r2SCAN+rVV10 predicts that SiSeS [Ima2] has a mean electron mass of 0.83 electron masses.